With r2SCAN with HSE06 band edges, we obtain for Li substituting for Cd (LiCd) in Cd4BeS5 (I-4) (in the growth environment that most promotes this defect) (remark: further charges may be stable) a formation energy ΔEf with the Fermi level at the center of the bandgap of 0.24 eV.